Computed values

Task: estimate the DFT (PBEsol) result for CdZn3Si2O8 (space group Imm2, orthorhombic).
Answer: calculated largest eigenvalue gap in the neighborhood of the Fermi level 1.547 eV and calculated electronic gap between occupied and empty levels 1.547 eV